First-principles data

At the r2SCAN with spin–orbit coupling level, Ba2Cu2ZrS5 in C2/m (remark: The undoped crystal's own electrons and holes change the coefficient by 10 μV/K or more up to 10¹⁹ per cm³ at 600 K and up to 10²⁰ at 900 K, and the second set's often at heavier doping and lower temperature too. Those values, of which some even have their sign reversed, hang on the gap, and on giving electrons and holes the same relaxation time. r2SCAN usually makes a gap too narrow. HSE06 gives these bands a gap of 0.95 eV) shows an intrinsic thermopower along the third most conductive direction at room temperature of 302 uV/K, an intrinsic thermopower along the third most conductive direction at 600 K of 226 uV/K and an intrinsic thermopower along the third most conductive direction at 900 K of 185 uV/K.
According to HSE06 with spin–orbit coupling, BiInS2 in No. 15 has an undoped Seebeck coefficient along the second-best conducting direction at room temperature of -2 uV/K and an undoped Seebeck coefficient along the second-best conducting direction at 900 K of -5 uV/K.
At the r2SCAN with spin–orbit coupling level, AgCd2InS4 in No. 121 (remark: The undoped crystal's own electrons and holes change the coefficient by 10 μV/K or more up to 10¹⁸ per cm³ at 900 K, and the second set's often at heavier doping and lower temperature too. Those values hang on the gap, and on giving electrons and holes the same relaxation time. r2SCAN usually makes a gap too narrow. HSE06 gives these bands a gap of 1.77 eV) shows a S_a (undoped, 600 K) of -715 uV/K, a S_a (undoped, 900 K) of -476 uV/K, an intrinsic Seebeck coefficient along the c axis at 600 K of -706 uV/K and an intrinsic Seebeck coefficient along the c axis at 900 K of -480 uV/K.
At the HSE06 with spin–orbit coupling level, Ag2In2Te3Se in No. 5 shows a Seebeck coefficient at zero doping and T = 600 K of -469 uV/K and a Seebeck coefficient at zero doping and T = 900 K of -311 uV/K.
According to r2SCAN with spin–orbit coupling, Sn4GeTe4Se in No. 160 (remark: The undoped crystal's own electrons and holes change the coefficient by 10 μV/K or more up to 10¹⁸ per cm³ at 300 K, up to 10¹⁹ at 600 K and up to 10²⁰ at 900 K, and the second set's often at heavier doping and lower temperature too. Those values, of which some even have their sign reversed, hang on the gap, and on giving electrons and holes the same relaxation time. r2SCAN usually makes a gap too narrow. HSE06 gives these bands a gap of 0.17 eV) has a S_a (undoped, 300 K) of 56 uV/K.
According to r2SCAN with spin–orbit coupling, Sb8Te9 in No. 166 (remark: The undoped crystal's own electrons and holes change the coefficient by 10 μV/K or more up to 10¹⁹ per cm³ at 300 K, up to 10²⁰ at 600 K and up to 10²⁰ at 900 K, and the second set's often at heavier doping and lower temperature too. Those values, of which some even have their sign reversed, hang on the overlap, and on giving electrons and holes the same relaxation time. r2SCAN can close a real gap. HSE06 gives these bands no gap) has a Seebeck coefficient at zero doping and T = 300 K of 63 uV/K and a Seebeck coefficient at zero doping and T = 600 K of 23 uV/K.
According to HSE06 with spin–orbit coupling, YRh3Si2 in P6/mmm has a S_a (undoped, 300 K) of -10 uV/K, a S_a (undoped, 600 K) of -16 uV/K, a S_a (undoped, 900 K) of -21 uV/K, an intrinsic Seebeck coefficient along the c axis at room temperature of -1 uV/K, an intrinsic Seebeck coefficient along the c axis at 600 K of -2 uV/K and an intrinsic Seebeck coefficient along the c axis at 900 K of -2 uV/K.
According to HSE06 with spin–orbit coupling, Sr2MgBiP in Cmc21 has a Seebeck coefficient at zero doping and T = 600 K of -16 uV/K and a Seebeck coefficient at zero doping and T = 900 K of -54 uV/K.
According to r2SCAN with spin–orbit coupling, Bi4MgO8 in P-1 (remark: The undoped crystal's own electrons and holes change the coefficient by 10 μV/K or more up to 10¹⁹ per cm³ at 900 K, and the second set's often at heavier doping and lower temperature too. Those values hang on the gap, and on giving electrons and holes the same relaxation time. r2SCAN usually makes a gap too narrow. HSE06 gives these bands a gap of 1.68 eV) has a Seebeck coefficient at zero doping and T = 600 K of -439 uV/K and a Seebeck coefficient at zero doping and T = 900 K of -311 uV/K.
At the r2SCAN with spin–orbit coupling level, Ca3Al2P4 in C2/c shows an intrinsic Seebeck coefficient along the direction of highest electrical conductivity at 900 K of 406 uV/K, an undoped Seebeck coefficient along the second-best conducting direction at 900 K of 96 uV/K and an intrinsic thermopower along the third most conductive direction at 900 K of -144 uV/K.
According to r2SCAN with spin–orbit coupling, In2HfS3 in No. 11 (remark: The undoped crystal's own electrons and holes change the coefficient by 10 μV/K or more up to 10¹⁹ per cm³ at 300 K, up to 10²⁰ at 600 K and up to 10²⁰ at 900 K, and the second set's often at heavier doping and lower temperature too. Those values, of which some even have their sign reversed, hang on the gap, and on giving electrons and holes the same relaxation time. r2SCAN usually makes a gap too narrow. HSE06 gives these bands a gap of 0.11 eV) has an intrinsic Seebeck coefficient along the direction of highest electrical conductivity at room temperature of 136 uV/K, an intrinsic Seebeck coefficient along the direction of highest electrical conductivity at 600 K of 92 uV/K, an intrinsic Seebeck coefficient along the direction of highest electrical conductivity at 900 K of 76 uV/K, an undoped Seebeck coefficient along the second-best conducting direction at room temperature of -187 uV/K, an undoped Seebeck coefficient along the second-best conducting direction at 600 K of -171 uV/K and an undoped Seebeck coefficient along the second-best conducting direction at 900 K of -170 uV/K.
At the r2SCAN with spin–orbit coupling level, Ba3SrGe2 in No. 72 (remark: The undoped crystal's own electrons and holes change the coefficient by 10 μV/K or more up to 10¹⁹ per cm³ at 300 K, up to 10¹⁹ at 600 K and up to 10²⁰ at 900 K, and the second set's often at heavier doping and lower temperature too. Those values, of which some even have their sign reversed, hang on the gap, and on giving electrons and holes the same relaxation time. r2SCAN usually makes a gap too narrow. HSE06 gives these bands a gap of 0.24 eV) shows a Seebeck coefficient at zero doping and T = 300 K of -114 uV/K, a Seebeck coefficient at zero doping and T = 600 K of -48 uV/K and a Seebeck coefficient at zero doping and T = 900 K of -17 uV/K.
At the r2SCAN with spin–orbit coupling level, NbSeCl3 in P2/c (remark: The undoped crystal's own electrons and holes change the coefficient by 10 μV/K or more up to 10¹⁹ per cm³ at 900 K, and the second set's often at heavier doping and lower temperature too. Those values hang on the gap, and on giving electrons and holes the same relaxation time. r2SCAN usually makes a gap too narrow. HSE06 gives these bands a gap of 1.81 eV) shows an undoped Seebeck coefficient along the second-best conducting direction at 600 K of 272 uV/K, an undoped Seebeck coefficient along the second-best conducting direction at 900 K of 176 uV/K, an intrinsic thermopower along the third most conductive direction at 600 K of 310 uV/K and an intrinsic thermopower along the third most conductive direction at 900 K of 222 uV/K.
At the r2SCAN with spin–orbit coupling level, TiCoP in No. 62 (remark: The undoped crystal's own electrons and holes change the coefficient by 10 μV/K or more up to 10²¹ per cm³ at 300 K, up to 10²¹ at 600 K and up to 10²¹ at 900 K, and the second set's often at heavier doping and lower temperature too. Those values, of which some even have their sign reversed, hang on the overlap, and on giving electrons and holes the same relaxation time. r2SCAN can close a real gap. HSE06 gives these bands no gap) shows a Seebeck coefficient at zero doping and T = 300 K of 4 uV/K, a Seebeck coefficient at zero doping and T = 600 K of -7 uV/K and a Seebeck coefficient at zero doping and T = 900 K of -9 uV/K.
According to HSE06 with spin–orbit coupling, Cd2TeS in No. 115 has a S_a (undoped, 600 K) of -519 uV/K, a S_a (undoped, 900 K) of -361 uV/K, an intrinsic Seebeck coefficient along the c axis at 600 K of -812 uV/K and an intrinsic Seebeck coefficient along the c axis at 900 K of -563 uV/K.
At the HSE06 with spin–orbit coupling level, Sr2CaBN3 in P4/mmm shows an intrinsic Seebeck coefficient along the c axis at 900 K of -1038 uV/K.